Simulation summary

[PBEsol+DMFT] Co2TaSi2 in I4/mmm: electronic specific heat coefficient = 5.955 mJ/(mol K²)
[PBEsol+DMFT] monoclinic B4MnW in P21/m: electronic specific heat coefficient = 10.176 mJ/(mol K²)